{"compound": "ordered Mg0.25Cd0.75O", "space_group": "Cmmm", "method": "r²SCAN + SOC", "remark": "The undoped crystal's own electrons and holes change the coefficient by 10 μV/K or more up to 10¹⁸ per cm³ at 600 K and up to 10¹⁹ at 900 K, and the second set's often at heavier doping and lower temperature too. Those values, of which some even have their sign reversed, hang on the gap, and on giving electrons and holes the same relaxation time. r2SCAN usually makes a gap too narrow. HSE06 gives these bands a gap of 1.33 eV", "intrinsic electrical conductivity in the a direction divided by the relaxation time at 300 K [×10¹⁸ per Ω m s]": 0.00013, "intrinsic electrical conductivity in the a direction divided by the relaxation time at 600 K [×10¹⁸ per Ω m s]": 0.064, "intrinsic electrical conductivity in the a direction divided by the relaxation time at 900 K [×10¹⁸ per Ω m s]": 0.61, "undoped electrical conductivity over relaxation time along the b axis at 300 K [×10¹⁸ per Ω m s]": 0.00016, "undoped electrical conductivity over relaxation time along the b axis at 600 K [×10¹⁸ per Ω m s]": 0.069, "undoped electrical conductivity over relaxation time along the b axis at 900 K [×10¹⁸ per Ω m s]": 0.63}
{"compound": "SrIn2", "space_group": "P63/mmc", "method": "HSE06 + SOC", "intrinsic electrical conductivity in the a direction divided by the relaxation time at 300 K [×10¹⁸ per Ω m s]": 68, "intrinsic electrical conductivity in the a direction divided by the relaxation time at 600 K [×10¹⁸ per Ω m s]": 71, "intrinsic electrical conductivity in the a direction divided by the relaxation time at 900 K [×10¹⁸ per Ω m s]": 77, "undoped conductivity σ along lattice vector c divided by scattering time τ at 300 K [×10¹⁸ per Ω m s]": 27, "undoped conductivity σ along lattice vector c divided by scattering time τ at 600 K [×10¹⁸ per Ω m s]": 30, "undoped conductivity σ along lattice vector c divided by scattering time τ at 900 K [×10¹⁸ per Ω m s]": 34}
{"compound": "ScInSe2", "space_group": "R-3m", "method": "r²SCAN + SOC", "remark": "The undoped crystal's own electrons and holes change the coefficient by 10 μV/K or more up to 10¹⁹ per cm³ at 600 K and up to 10¹⁹ at 900 K, and the second set's often at heavier doping and lower temperature too. Those values hang on the gap, and on giving electrons and holes the same relaxation time. r2SCAN usually makes a gap too narrow. HSE06 gives these bands a gap of 0.44 eV", "intrinsic electrical conductivity in the a direction divided by the relaxation time at 300 K [×10¹⁸ per Ω m s]": 0.020, "intrinsic electrical conductivity in the a direction divided by the relaxation time at 600 K [×10¹⁸ per Ω m s]": 0.53, "intrinsic electrical conductivity in the a direction divided by the relaxation time at 900 K [×10¹⁸ per Ω m s]": 1.9, "undoped conductivity σ along lattice vector c divided by scattering time τ at 300 K [×10¹⁸ per Ω m s]": 0.048, "undoped conductivity σ along lattice vector c divided by scattering time τ at 600 K [×10¹⁸ per Ω m s]": 1.3, "undoped conductivity σ along lattice vector c divided by scattering time τ at 900 K [×10¹⁸ per Ω m s]": 4.6}
{"compound": "Ga2MoO6", "space_group": "P42/mnm", "method": "r²SCAN + SOC", "remark": "The undoped crystal's own electrons and holes change the coefficient by 10 μV/K or more up to 10¹⁸ per cm³ at 900 K, and the second set's often at heavier doping and lower temperature too. Those values hang on the gap, and on giving electrons and holes the same relaxation time. r2SCAN usually makes a gap too narrow. HSE06 gives these bands a gap of 2.00 eV", "intrinsic electrical conductivity in the a direction divided by the relaxation time at 600 K [×10¹⁸ per Ω m s]": 0.00022, "intrinsic electrical conductivity in the a direction divided by the relaxation time at 900 K [×10¹⁸ per Ω m s]": 0.0099, "undoped conductivity σ along lattice vector c divided by scattering time τ at 600 K [×10¹⁸ per Ω m s]": 0.00047, "undoped conductivity σ along lattice vector c divided by scattering time τ at 900 K [×10¹⁸ per Ω m s]": 0.022}
{"compound": "DyAuGe", "space_group": "P63mc", "method": "r²SCAN + SOC", "remark": "The undoped crystal's own electrons and holes change the coefficient by 10 μV/K or more up to 10²⁰ per cm³ at 300 K, up to 10²⁰ at 600 K and up to 10²⁰ at 900 K, and the second set's often at heavier doping and lower temperature too. Those values, of which some even have their sign reversed, hang on the overlap, and on giving electrons and holes the same relaxation time. r2SCAN can close a real gap. In the DFT code and without spin-orbit coupling, HSE06 gives these bands no gap", "intrinsic electrical conductivity in the a direction divided by the relaxation time at 300 K [×10¹⁸ per Ω m s]": 33, "intrinsic electrical conductivity in the a direction divided by the relaxation time at 600 K [×10¹⁸ per Ω m s]": 39, "intrinsic electrical conductivity in the a direction divided by the relaxation time at 900 K [×10¹⁸ per Ω m s]": 45, "undoped conductivity σ along lattice vector c divided by scattering time τ at 300 K [×10¹⁸ per Ω m s]": 12, "undoped conductivity σ along lattice vector c divided by scattering time τ at 600 K [×10¹⁸ per Ω m s]": 15, "undoped conductivity σ along lattice vector c divided by scattering time τ at 900 K [×10¹⁸ per Ω m s]": 20}
{"compound": "TiCoBi", "space_group": "F-43m", "method": "r²SCAN + SOC", "remark": "The undoped crystal's own electrons and holes change the coefficient by 10 μV/K or more up to 10¹⁹ per cm³ at 900 K, and the second set's often at heavier doping and lower temperature too. Those values hang on the gap, and on giving electrons and holes the same relaxation time. HSE06 gives these bands a gap of 1.10 eV", "electrical conductivity per relaxation time σ/τ of the undoped material at 600 K [×10¹⁸ per Ω m s]": 0.0013, "electrical conductivity per relaxation time σ/τ of the undoped material at 900 K [×10¹⁸ per Ω m s]": 0.061}
{"compound": "Al2CO", "space_group": "R-3m", "method": "HSE06 + SOC", "intrinsic electrical conductivity in the a direction divided by the relaxation time at 900 K [×10¹⁸ per Ω m s]": 0.00013, "undoped conductivity σ along lattice vector c divided by scattering time τ at 900 K [×10¹⁸ per Ω m s]": 0.00015}
{"compound": "rhombohedral CsGeBr3", "space_group": "R3m", "method": "r²SCAN + SOC", "intrinsic electrical conductivity in the a direction divided by the relaxation time at 600 K [×10¹⁸ per Ω m s]": 2.2e-05, "intrinsic electrical conductivity in the a direction divided by the relaxation time at 900 K [×10¹⁸ per Ω m s]": 0.0021, "undoped conductivity σ along lattice vector c divided by scattering time τ at 600 K [×10¹⁸ per Ω m s]": 2.6e-05, "undoped conductivity σ along lattice vector c divided by scattering time τ at 900 K [×10¹⁸ per Ω m s]": 0.0024}
{"compound": "As5Te7I", "space_group": "Cm", "method": "HSE06 + SOC", "electrical conductivity per relaxation time σ/τ of the undoped material in its most conductive direction at 300 K [×10¹⁸ per Ω m s]": 0.00011, "electrical conductivity per relaxation time σ/τ of the undoped material in its most conductive direction at 600 K [×10¹⁸ per Ω m s]": 0.095, "electrical conductivity per relaxation time σ/τ of the undoped material in its most conductive direction at 900 K [×10¹⁸ per Ω m s]": 1.0, "σ/τ (no doping, second principal direction, T = 300 K) [×10¹⁸ per Ω m s]": 4.1e-05, "σ/τ (no doping, second principal direction, T = 600 K) [×10¹⁸ per Ω m s]": 0.024, "σ/τ (no doping, second principal direction, T = 900 K) [×10¹⁸ per Ω m s]": 0.23}
{"compound": "Cu2HgGeSeS3", "space_group": "Cm", "method": "HSE06 + SOC", "electrical conductivity per relaxation time σ/τ of the undoped material in its most conductive direction at 600 K [×10¹⁸ per Ω m s]": 0.00048, "electrical conductivity per relaxation time σ/τ of the undoped material in its most conductive direction at 900 K [×10¹⁸ per Ω m s]": 0.019, "σ/τ (no doping, second principal direction, T = 600 K) [×10¹⁸ per Ω m s]": 0.00043, "σ/τ (no doping, second principal direction, T = 900 K) [×10¹⁸ per Ω m s]": 0.019, "undoped σ/τ along the least conducting axis at 600 K [×10¹⁸ per Ω m s]": 0.00040, "undoped σ/τ along the least conducting axis at 900 K [×10¹⁸ per Ω m s]": 0.017}
{"compound": "Bi3InSn2Se8", "space_group": "C2/m", "method": "r²SCAN + SOC", "remark": "The undoped crystal's own electrons and holes change the coefficient by 10 μV/K or more up to 10²⁰ per cm³ at 300 K, up to 10²⁰ at 600 K and up to 10²¹ at 900 K, and the second set's often at heavier doping and lower temperature too. Those values, of which some even have their sign reversed, hang on the gap, and on giving electrons and holes the same relaxation time. r2SCAN usually makes a gap too narrow. HSE06 gives these bands a gap of 0.08 eV", "electrical conductivity per relaxation time σ/τ of the undoped material at 300 K [×10¹⁸ per Ω m s]": 1.4, "electrical conductivity per relaxation time σ/τ of the undoped material at 600 K [×10¹⁸ per Ω m s]": 4.0, "electrical conductivity per relaxation time σ/τ of the undoped material at 900 K [×10¹⁸ per Ω m s]": 6.6}
{"compound": "Cu2ZrTeSeS", "space_group": "C2/m", "method": "r²SCAN + SOC", "remark": "The undoped crystal's own electrons and holes change the coefficient by 10 μV/K or more up to 10¹⁹ per cm³ at 600 K and up to 10¹⁹ at 900 K, and the second set's often at heavier doping and lower temperature too. Those values hang on the gap, and on giving electrons and holes the same relaxation time. r2SCAN usually makes a gap too narrow. HSE06 gives these bands a gap of 0.70 eV", "electrical conductivity per relaxation time σ/τ of the undoped material at 300 K [×10¹⁸ per Ω m s]": 0.0085, "electrical conductivity per relaxation time σ/τ of the undoped material at 600 K [×10¹⁸ per Ω m s]": 0.37, "electrical conductivity per relaxation time σ/τ of the undoped material at 900 K [×10¹⁸ per Ω m s]": 1.5}
{"compound": "WC-type TaN", "method": "HSE06 + SOC", "electrical conductivity per relaxation time σ/τ of the undoped material at 300 K [×10¹⁸ per Ω m s]": 3.2, "electrical conductivity per relaxation time σ/τ of the undoped material at 600 K [×10¹⁸ per Ω m s]": 5.4, "electrical conductivity per relaxation time σ/τ of the undoped material at 900 K [×10¹⁸ per Ω m s]": 8.4}
{"compound": "LiBa2Si3", "space_group": "Fddd", "method": "HSE06 + SOC", "undoped conductivity σ along lattice vector c divided by scattering time τ at 300 K [×10¹⁸ per Ω m s]": 0.0032, "undoped conductivity σ along lattice vector c divided by scattering time τ at 600 K [×10¹⁸ per Ω m s]": 0.26, "undoped conductivity σ along lattice vector c divided by scattering time τ at 900 K [×10¹⁸ per Ω m s]": 1.3}
{"compound": "Ba2Cu2HfSe5", "space_group": "C2/m", "method": "HSE06 + SOC", "electrical conductivity per relaxation time σ/τ of the undoped material in its most conductive direction at 600 K [×10¹⁸ per Ω m s]": 0.010, "electrical conductivity per relaxation time σ/τ of the undoped material in its most conductive direction at 900 K [×10¹⁸ per Ω m s]": 0.18}
{"compound": "LaAsS", "space_group": "Pnma", "method": "r²SCAN + SOC", "remark": "The undoped crystal's own electrons and holes change the coefficient by 10 μV/K or more up to 10¹⁸ per cm³ at 300 K, up to 10¹⁹ at 600 K and up to 10²⁰ at 900 K, and the second set's often at heavier doping and lower temperature too. Those values, of which some even have their sign reversed, hang on the gap, and on giving electrons and holes the same relaxation time. r2SCAN usually makes a gap too narrow. HSE06 gives these bands a gap of 0.10 eV", "undoped conductivity σ along lattice vector c divided by scattering time τ at 300 K [×10¹⁸ per Ω m s]": 0.81, "undoped conductivity σ along lattice vector c divided by scattering time τ at 600 K [×10¹⁸ per Ω m s]": 3.6, "undoped conductivity σ along lattice vector c divided by scattering time τ at 900 K [×10¹⁸ per Ω m s]": 6.8}